Simulation summary

formula; symmetry; theory; result
Ni2Sc3Si3; Cmcm; r2SCAN meta-GGA; "elastic constant (C11) 252 GPa; elastic constant (C12) 83.8 GPa; elastic constant (C13) 69.2 GPa; elastic constant (C22) 218 GPa; elastic constant (C23) 81.8 GPa; elastic constant (C33) 230 GPa"
TiNbWAl; P4mm; r2SCAN meta-GGA; "elastic constant (C11) 270 GPa; elastic constant (C12) 140 GPa; elastic constant (C13) 120 GPa; elastic constant (C33) 235 GPa; elastic constant (C44) 78.4 GPa; elastic constant (C66) 81.2 GPa"
ClHoO5Te2; P-1; r²SCAN+rVV10; "elastic constant (C44) 10.2 GPa; elastic constant (C55) 11.0 GPa; elastic constant (C66) 44.7 GPa; elastic constant (C14) -0.2 GPa; elastic constant (C15) 1.1 GPa; elastic constant (C16) -16.9 GPa"
Cu3La8O16; P1; r2SCAN meta-GGA; "elastic constant (C45) 2.2 GPa; elastic constant (C46) 1.8 GPa; elastic constant (C56) -1.8 GPa"